DFT results

## TiNb4 (I4/m, #87)
DFT (PBEsol) results
unit cell volume (Z = 2): 172.7 Å³